Calculated properties

| Crystal | Symmetry | Case | observed | Functional | Remark | Result |
|---|---|---|---|---|---|---|
| Rh3TiHf2 | P4/mmm, #123 | - | - | DFT-PBEsol | without LO-TO splitting | highest Γ-point phonon frequency 234 cm-1 |
| cubic TiN(100) on top of orthorhombic SrSnO3(010) | - | - | - | r²SCAN+rVV10 | this method failed a lab check: work of separation | work of separation per unit area 2.37 J m-2 |
| AlB2-type ZrB2 | P6/mmm | no spin | ZrB2 (P6/mmm): formation enthalpy = -78 kcal/mol (single crystal, 298.15 K) | DFT-r2SCAN | - | ΔH_f -1.1 eV atom⁻¹ |
| Sr4GeN4 | P21/c | - | - | DFT-r2SCAN | - | Pugh's ductility index (B/G) 2.11; speed of longitudinal sound waves 4.90 km s⁻¹; shear sound velocity 2.64 km s⁻¹; Debye sound velocity v_D 2.95 km s⁻¹; Debye temperature 333 K; κ_L,min 0.82 W/mK |
| (010)-oriented wolframite-type WMgO4 surface | - | - | - | DFT-r2SCAN | - | surface IP 7.3 eV |
| I4/m Hf5Te4(110) on P4/nmm LaSF(001) | - | - | - | r²SCAN+rVV10 | this method failed a lab check: work of separation | work of separation per unit area 0.72 J m-2 |
| P4/mmm MnIr(110) on Pm-3m FeNi3(110) | - | - | - | r²SCAN+rVV10 | - | work of separation per unit area 4.40 J m-2; closest atomic contact across the interface 2.25 Å; Φ(MnIr) − Φ(FeNi3) 0.494 eV |
| LaTeCl | Pmmn | - | - | SevenNet-0+D3(BJ) (machine-learned potential) | - | maximum phonon frequency at Γ (simulation cell) 189.5 cm-1 |
| Pd9FeHf2 | P4/mmm, #123 | - | - | DFT-r2SCAN | - | N(E_F) 0.15 per eV per atom |
| In2PtSr | Cmcm, #63 | - | - | PBEsol + spin-orbit coupling | - | relative increase in electrical resistivity with temperature at room temperature 0.34 % per K; 77 K resistivity 4.6 μΩ cm; 8 nm wire resistivity at room temperature along the best of three axes 38 μΩ cm; electronic mean free path λ at room temperature weighted by contribution to the current 9.1 nm; τ_Drude (300 K) 14 fs; electron thermal conductivity k_e at room temperature (WF law) 33 W/mK |
| PuB4 | P4/mbm, #127 | - | - | DFT-r2SCAN | - | Drude plasma frequency 0.84 eV; v_F,rms 1.06 ×10⁵ m/s; figure of merit ρ_0λ 81.9 ×10⁻¹⁶ Ω m²; lowest Drude plasma frequency 0.57 eV; maximum plasma energy ħω_p 0.95 eV; best-axis ρλ 65.7 ×10⁻¹⁶ Ω m² |
| Ni4Au5 | C2/m, #12 | - | - | PET-OMat-S (machine-learned potential) | - | shear modulus (VRH average) 30.64 GPa; E_VRH 86.36 GPa; ν (Hill average) 0.409; isotropic aggregate V_P 3.617 km s⁻¹; v_t (polycrystal) 1.418 km s⁻¹; elastic Debye temperature θ_D 195.0 K |
| (100)-oriented Hf3Si surface | I-4, #82 | thickness t = 10.8 Å | - | DFT-r2SCAN | - | computed band-gap energy 0.0 eV |
| ordered Sn0.5Ge0.5Te | Pm, #6 | Ge(3d) photoemission peak, reference: germanium, in space group 227 | - | DFT-r2SCAN | - | core-level binding energy referenced to the VBM 30.16 eV; BE shift 0.80 eV; initial-state contribution to the binding energy shift 0.85 eV; final-state screening contribution to the chemical shift -0.05 eV |
| SrCl2O6 | Fdd2, #43 | - | - | DFT-r2SCAN | - | refractive index for light polarized along the a axis 1.608; n (E ∥ b) 1.625; refractive index for polarisation parallel to the c-axis 1.571 |
| MoBr3 | P6_3/mcm, #193 | temp. 300 K | - | r²SCAN+U+rVV10 | - | phononic part of the thermal conductivity 5.1 W/mK; lattice contribution to thermal conductivity in the isotopically pure limit 5.4 W/mK; lattice thermal conductivity of a polycrystal with 100 nm grains 3.7 W/mK; phonon thermal diffusivity D_ph 3.9 mm²/s; C_V per unit volume 1.33 MJ/(m³ K); heat-capacity-weighted anharmonic linewidth-to-frequency ratio in percent 1.2 |
| In5CuSr | I4mm, #107 | - | - | DFT-r2SCAN | - | ΔH_f -0.3 eV atom⁻¹ |
| Ni12B5As | Immm, #71 | - | - | DFT-r2SCAN | - | B–B nearest-neighbor distance 1.79 Å; minimum nickel–boron bond distance d_min 1.98 Å; minimum nickel–arsenic bond distance d_min 2.38 Å |
| Ni16Mg6As7 | Fm-3m, #225 | - | - | DFT-r2SCAN | - | average vibrational frequency of the magnesium atoms 221 cm-1; average vibrational frequency of the nickel atoms 169 cm-1; average vibrational frequency of the arsenic atoms 182 cm-1 |
| rhombohedral Ba3V2O8(0001) on top of cubic Si(111) | - | - | - | r²SCAN+rVV10 | - | closest atomic contact across the interface 3.38 Å |
| Zr6ZnTe2 | P-62m | - | - | DFT-r2SCAN | - | average volume of zirconium atoms by Bader partitioning 18.9 Å3; average volume of zinc atoms by Bader partitioning 21.2 Å3; average volume of tellurium atoms by Bader partitioning 30.8 Å3 |
| MgHg2Cd2Te5 | I-4m2 | (100) surface, ending in MgHg2Cd2Te5 over MgHg2Cd2Te5, from the bulk band edges | - | DFT-HSE06 | - | surface EA 4.5 eV |
| SnAg2K2Se4 | P2/c, #13 | - | - | r²SCAN+rVV10 | - | C46 -1.1 GPa |
| BaHBrCl | Pm | at 2 GPa | - | HISS+SOC | - | computed band-gap energy 6.9 eV |